ZrAu6Ga (C2/m); r2SCAN meta-GGA; number of 4d electrons per zirconium atom in filled states: 3.1; centre of gravity of the occupied Zr 4d states with respect to the Fermi energy: -3.27 eV; number of 5d electrons per gold atom in filled states: 9.6; centre of gravity of the occupied Au 5d states with respect to the Fermi energy: -5.01 eV; number of 4s electrons per gallium atom in filled states: 1.5; centre of gravity of the occupied Ga 4s states with respect to the Fermi energy: -6.53 eV